Simulation summary

2H beta-GaSe, B_{Se}, 1 in 16 / LDA (remark: doubtful: the moment doesn't fit the electron count, so bands are partly filled on this k-mesh) / net spin moment of the cell 0.686 μB / largest spin moment on one atom 0.023 μB
quartz (SiO2) in P3221, Cu_{i} / HSE06 / transition level above valence band (+2/+1) 1.36 eV / transition level below conduction band (+2/+1) 6.45 eV / transition level above valence band (+1/-1) 6.16 eV / transition level below conduction band (+1/-1) 1.65 eV